Computed values

When elemental selenium (100) [Cmcm, #63] (12.4 Å slab) is calculated with HSE (remark: doubtful), the work function is 4.85 eV. As measured, Se (gray, P3121) has a work function of 5.9 eV (listed as electronic, not thermal, work function).
When Al6NAsSb4 [C2, #5] is calculated with HSE, the computed widest gap near the Fermi level is 0.344 eV and the computed gap between filled and empty levels is 0.344 eV.
We ran r²SCAN+rVV10 on rhombohedral antimony telluride (0001) on monoclinic bismuth vanadate (010) and found that its work of separation is 0.32 J/m², its shortest distance across is 3.12 Å and its interface dipole is -0.49 eV.
We ran r²SCAN on MnLiNaSe2 [P3m1, #156] and found that its largest spin moment within a sphere is 4.24 μB.